Computed values

Within r2SCAN, GeSi5 in No. 10 is found to have a G_H of 67.61 GPa, a Hill Young's modulus E_H of 163.4 GPa, a Poisson's ratio (Voigt–Reuss–Hill average) of 0.209, a Vickers hardness predicted by an empirical model of 10.21 GPa and an isotropic aggregate V_P of 7.992 km/s. Hg4S3Te in No. 8 was studied in Stillinger-Weber (force field), where its G_H equals 20.25 GPa, its Hill Young's modulus E_H equals 54.63 GPa, its Poisson's ratio (Voigt–Reuss–Hill average) equals 0.349, its isotropic aggregate V_P equals 3.326 km/s, its transverse wave speed c_T in a polycrystalline solid equals 1.602 km/s and its Debye temperature (elastic) equals 178.7 K. SrPdNiGa5 in No. 44 was studied in PET-OMat-S (machine-learned potential), where its G_H equals 30.86 GPa, its Hill Young's modulus E_H equals 80.63 GPa, its Poisson's ratio (Voigt–Reuss–Hill average) equals 0.306, its isotropic aggregate V_P equals 4.058 km/s, its transverse wave speed c_T in a polycrystalline solid equals 2.144 km/s and its Debye temperature (elastic) equals 269.4 K. CdZnPb2Bi4 in No. 82 was studied in PET-OMAD-S (machine-learned potential), where its G_H equals 8.86 GPa, its Hill Young's modulus E_H equals 24.49 GPa, its elastic stiffness coefficient c11 equals 39.57 GPa, its elastic stiffness coefficient c12 equals 31.45 GPa, its elastic stiffness coefficient c13 equals 31.07 GPa and its elastic stiffness coefficient c33 equals 45.15 GPa. CoNi3Se2S2 in No. 35 (superlattice with a 1 + 1 repeat) was studied in PET-OMat-S (machine-learned potential), where its G_H equals 16.29 GPa, its Hill Young's modulus E_H equals 42.96 GPa, its highest Γ-point phonon frequency of the simulation cell equals 334.7 1/cm, its Poisson's ratio (Voigt–Reuss–Hill average) equals 0.319, its isotropic aggregate V_P equals 3.397 km/s and its transverse wave speed c_T in a polycrystalline solid equals 1.753 km/s. Within PET-OMat-S+D3(BJ) (machine-learned potential), Na2LiTaS4 in No. 111 is found to have a G_H of 3.49 GPa, a Hill Young's modulus E_H of 9.42 GPa, an elastic stiffness coefficient c11 of 27.77 GPa, an elastic stiffness coefficient c12 of 2.50 GPa, an elastic stiffness coefficient c13 of 1.72 GPa and an elastic stiffness coefficient c33 of 27.38 GPa. TaVSi4 in No. 123 (superlattice with a 1 + 1 repeat) was studied in MACE-MPA-0 (machine-learned potential), where its G_H equals 110.2 GPa, its Hill Young's modulus E_H equals 280.0 GPa and its Poisson's ratio (Voigt–Reuss–Hill average) equals 0.271. Nb7Cu in No. 139 was studied in GFN1-xTB (tight binding), where its G_H equals 34.00 GPa, its Hill Young's modulus E_H equals 91.37 GPa, its elastic stiffness coefficient c11 equals 154.2 GPa, its elastic stiffness coefficient c12 equals 54.51 GPa, its elastic stiffness coefficient c13 equals 83.65 GPa and its elastic stiffness coefficient c33 equals 124.0 GPa. Within r2SCAN, Ga2Al2As3P in No. 35 is found to have a G_H of 47.99 GPa, a Hill Young's modulus E_H of 119.5 GPa, a Poisson's ratio (Voigt–Reuss–Hill average) of 0.245, a Vickers hardness predicted by an empirical model of 7.247 GPa and an isotropic aggregate V_P of 5.813 km/s. Within SevenNet-0 (machine-learned potential), Bi2TaVO8 in No. 119 (superlattice with a 1 + 1 repeat) is found to have a G_H of 31.65 GPa, a Hill Young's modulus E_H of 87.47 GPa, a highest Γ-point phonon frequency of the simulation cell of 901.7 1/cm, a Poisson's ratio (Voigt–Reuss–Hill average) of 0.382, an isotropic aggregate V_P of 4.887 km/s and a transverse wave speed c_T in a polycrystalline solid of 2.135 km/s. Within SevenNet-l3i5 (machine-learned potential), KNi2Se2 in I4/mmm (on the lattice of KNi2S2) is found to have a G_H of 10.64 GPa, a Hill Young's modulus E_H of 29.52 GPa, an elastic stiffness coefficient c11 of 63.61 GPa, an elastic stiffness coefficient c12 of 55.27 GPa, an elastic stiffness coefficient c13 of 41.59 GPa and an elastic stiffness coefficient c33 of 39.02 GPa. Pt3Pd3Ag3In2Ga in No. 35 was studied in PET-MAD-S 1.6 (machine-learned potential), where its G_H equals 43.18 GPa, its Hill Young's modulus E_H equals 116.7 GPa, its highest Γ-point phonon frequency of the simulation cell equals 195.6 1/cm, its energy relative to the composition-weighted average of PtPdAgGa and PtPdAgIn in their P4mm forms equals 17.97 meV/atom, its Poisson's ratio (Voigt–Reuss–Hill average) equals 0.351 and its isotropic aggregate V_P equals 3.822 km/s. Cs3Rb3H3BrCl2 in No. 8 was studied in PBEsol, where its G_H equals 6.67 GPa, its Hill Young's modulus E_H equals 16.80 GPa, its highest Γ-point phonon frequency of the simulation cell equals 554.5 1/cm, its energy relative to the composition-weighted average of CsRbHCl and CsRbHBr in their R3m forms equals 1.316 meV/atom, its Poisson's ratio (Voigt–Reuss–Hill average) equals 0.260 and its isotropic aggregate V_P equals 2.509 km/s. Hg5SSeTe3 in No. 160 was studied in Stillinger-Weber (force field), where its G_H equals 16.13 GPa, its Hill Young's modulus E_H equals 43.50 GPa, its elastic stiffness coefficient c11 equals 71.18 GPa, its elastic stiffness coefficient c12 equals 37.53 GPa, its elastic stiffness coefficient c13 equals 34.61 GPa and its elastic stiffness coefficient c33 equals 74.74 GPa. In2Ga4PAs5 in No. 156 was studied in PBEsol, where its G_H equals 35.34 GPa, its Hill Young's modulus E_H equals 89.53 GPa, its elastic stiffness coefficient c11 equals 114.3 GPa, its elastic stiffness coefficient c12 equals 44.24 GPa and its elastic stiffness coefficient c13 equals 30.21 GPa. Within MACE-MPA-0 (machine-learned potential), Ti2VSn in No. 40 is found to have a G_H of 42.68 GPa, a Hill Young's modulus E_H of 114.0 GPa, a Poisson's ratio (Voigt–Reuss–Hill average) of 0.335, an isotropic aggregate V_P of 5.132 km/s, a transverse wave speed c_T in a polycrystalline solid of 2.555 km/s and a Debye temperature (elastic) of 332.9 K. Within PET-MAD-S 1.6 (machine-learned potential), RhAuCd2In2 in P4/mmm (2 + 2 superlattice) is found to have a G_H of 12.19 GPa, a Hill Young's modulus E_H of 34.72 GPa, an elastic stiffness coefficient c11 of 89.78 GPa, an elastic stiffness coefficient c12 of 71.89 GPa, an elastic stiffness coefficient c13 of 66.80 GPa and an elastic stiffness coefficient c33 of 92.98 GPa. TaCuAl in Imma was studied in MACE-MPA-0 (machine-learned potential), where its G_H equals 101.7 GPa, its Hill Young's modulus E_H equals 258.8 GPa, its Poisson's ratio (Voigt–Reuss–Hill average) equals 0.273, its isotropic aggregate V_P equals 5.592 km/s, its transverse wave speed c_T in a polycrystalline solid equals 3.126 km/s and its Debye temperature (elastic) equals 425.4 K. Within SevenNet-l3i5 (machine-learned potential), CsRbO2 in C2 (C2 order with 62% unlike pairs) is found to have a G_H of 10.32 GPa, a Hill Young's modulus E_H of 27.12 GPa, a highest Γ-point phonon frequency of the simulation cell of 763.2 1/cm, a total energy with respect to the C2/c-ordered phase of 0.466 meV/atom, a Poisson's ratio (Voigt–Reuss–Hill average) of 0.313 and an isotropic aggregate V_P of 3.016 km/s. Within PET-OMat-S (machine-learned potential), W2MoGe2Si4 in No. 42 is found to have a G_H of 143.6 GPa, a Hill Young's modulus E_H of 345.3 GPa, a Poisson's ratio (Voigt–Reuss–Hill average) of 0.202, an isotropic aggregate V_P of 6.411 km/s, a transverse wave speed c_T in a polycrystalline solid of 3.917 km/s and a Debye temperature (elastic) of 531.6 K. Ag2Al2S3O in No. 7 was studied in MACE-MPA-0 (machine-learned potential), where its G_H equals 14.09 GPa, its Hill Young's modulus E_H equals 37.97 GPa, its highest Γ-point phonon frequency of the simulation cell equals 912.2 1/cm, its energy relative to the composition-weighted average of AgAlO2 and AgAlS2 in their Pna21 forms equals 15.45 meV/atom, its Poisson's ratio (Voigt–Reuss–Hill average) equals 0.347 and its isotropic aggregate V_P equals 3.981 km/s. Hf6AlGa2N3 in No. 12 was studied in PET-MAD-S 1.6 (machine-learned potential), where its G_H equals 96.74 GPa, its Hill Young's modulus E_H equals 237.8 GPa, its Poisson's ratio (Voigt–Reuss–Hill average) equals 0.229, its isotropic aggregate V_P equals 4.919 km/s, its transverse wave speed c_T in a polycrystalline solid equals 2.915 km/s and its Debye temperature (elastic) equals 385.1 K. Within PET-OMAD-S (machine-learned potential), GaVO4 in No. 30 is found to have a G_H of 70.43 GPa, a Hill Young's modulus E_H of 187.5 GPa, a Poisson's ratio (Voigt–Reuss–Hill average) of 0.331, an isotropic aggregate V_P of 7.295 km/s, a transverse wave speed c_T in a polycrystalline solid of 3.666 km/s and a Debye temperature (elastic) of 572.9 K. Within PET-OMat-S (machine-learned potential), KNaCu2Se2 in No. 164 is found to have a G_H of 19.89 GPa, a Hill Young's modulus E_H of 50.79 GPa, an elastic stiffness coefficient c11 of 104.0 GPa, an elastic stiffness coefficient c12 of 45.52 GPa, an elastic stiffness coefficient c13 of 15.57 GPa and an elastic stiffness coefficient c33 of 37.47 GPa. Within PET-OMat-S (machine-learned potential), Au3GaTe2Se2 in Fmm2 (1 + 1 superlattice) is found to have a G_H of 12.23 GPa, a Hill Young's modulus E_H of 34.23 GPa, a highest Γ-point phonon frequency of the simulation cell of 210.1 1/cm, a Poisson's ratio (Voigt–Reuss–Hill average) of 0.400, an isotropic aggregate V_P of 3.046 km/s and a transverse wave speed c_T in a polycrystalline solid of 1.244 km/s. Ca2SrO3 in No. 164 was studied in PET-OMAD-S (machine-learned potential), where its G_H equals 69.89 GPa, its Hill Young's modulus E_H equals 170.9 GPa, its elastic stiffness coefficient c11 equals 191.2 GPa, its elastic stiffness coefficient c12 equals 57.10 GPa, its elastic stiffness coefficient c13 equals 57.29 GPa and its elastic stiffness coefficient c33 equals 198.8 GPa. CoNiPt2 in No. 187 was studied in EAM (force field), where its G_H equals 56.40 GPa, its Hill Young's modulus E_H equals 156.4 GPa, its elastic stiffness coefficient c11 equals 318.0 GPa, its elastic stiffness coefficient c12 equals 213.2 GPa, its elastic stiffness coefficient c13 equals 178.4 GPa and its elastic stiffness coefficient c33 equals 304.1 GPa. Within MACE-MPA-0+D3(BJ) (machine-learned potential), LiGeNO in No. 59 is found to have a G_H of 115.2 GPa, a Hill Young's modulus E_H of 271.8 GPa, a Poisson's ratio (Voigt–Reuss–Hill average) of 0.180, an isotropic aggregate V_P of 7.584 km/s, a transverse wave speed c_T in a polycrystalline solid of 4.736 km/s and a Debye temperature (elastic) of 750.7 K.